S2 Si1 in C2, #5; r2SCAN + spin-orbit coupling; valence spin splitting 0.00 meV; conduction spin splitting 7 meV
BaMg3(P2O7)2 in P21/c; r2SCAN + spin-orbit coupling; valence spin splitting 0.00 meV; valence spin splitting coefficient α 0.00 eV Å; conduction spin splitting 0.00 meV; conduction spin splitting coefficient α 0.00 eV Å